Simulation summary

## Au4 In4 Mg3 in Immm, no. 71
r²SCAN results
interband ε2 (3 eV): 7.6
interband ε2 (5 eV): 2.6

## PaRuPt2 in P4/mmm
r²SCAN results
interband ε2 (0.5 eV): 15
interband ε2 (0.75 eV): 23
interband ε2 (1 eV): 26
interband ε2 (1.25 eV): 24
interband ε2 (1.5 eV): 21
interband ε2 (2 eV): 17

## Ga4 La2 Ni1 Sn2 in I4/mmm, no. 139
r²SCAN results
interband ε2 (0.5 eV): 82
interband ε2 (0.75 eV): 56
interband ε2 (1 eV): 51
interband ε2 (1.25 eV): 40
interband ε2 (1.5 eV): 33
interband ε2 (2 eV): 23

## Ir1 Si2 V2 in P4/mbm, no. 127
r²SCAN results
interband ε2 (3 eV): 16
interband ε2 (5 eV): 9.1

## Au1 Bi4 Mg10 in I4/m, no. 87
r2SCAN+rVV10 results
interband ε2 (3 eV): 15
interband ε2 (5 eV): 5.5

## Pd3 Sr3 Zn8 in Immm, no. 71
r²SCAN results
interband ε2 (3 eV): 8.2
interband ε2 (5 eV): 3.7

## Y2IrCu3Ga4 in P-4m2
r²SCAN results
interband ε2 (3 eV): 9.3
interband ε2 (5 eV): 8.9

## Cu6 Ga1 Pd1 in P-6m2, no. 187
r²SCAN results
interband ε2 (0.5 eV): 127
interband ε2 (0.75 eV): 62
interband ε2 (1 eV): 34
interband ε2 (1.25 eV): 24
interband ε2 (1.5 eV): 26
interband ε2 (2 eV): 17

## Ag5Au6Ga in Immm
r²SCAN results
interband ε2 (0.5 eV): 87
interband ε2 (0.75 eV): 34
interband ε2 (1 eV): 20
interband ε2 (1.25 eV): 11
interband ε2 (1.5 eV): 7.1
interband ε2 (2 eV): 4.4

## Sb3 Sc10 Si3 in P-62m, no. 189
r²SCAN results
interband ε2 (0.5 eV): 44
interband ε2 (0.75 eV): 27
interband ε2 (1 eV): 18
interband ε2 (1.25 eV): 16
interband ε2 (1.5 eV): 19
interband ε2 (2 eV): 17

## Mg1 O6 Sr2 Ta1 in Fm-3m, no. 225
r²SCAN results
interband ε2 (3 eV): 0.06
interband ε2 (5 eV): 0.08

## Ba1 Pt6 Sb4 in I-42m, no. 121
r²SCAN results
interband ε2 (0.5 eV): 73
interband ε2 (0.75 eV): 38
interband ε2 (1 eV): 32
interband ε2 (1.25 eV): 24
interband ε2 (1.5 eV): 21
interband ε2 (2 eV): 18